Crystal	Symmetry	Method	Cell volume per atom [Å^3/atom]
AmClF2	No. 63	r²SCAN	17.5